According to r2SCAN+rVV10, AuAlS2 (C2/c) has a hole eff. mass (12° from c) of 0.73 m0, a hole effective mass m_h* at 12° from the (100) normal of 1.1 m0 and a b-axis hole mass m_h,b of 1.5 m0.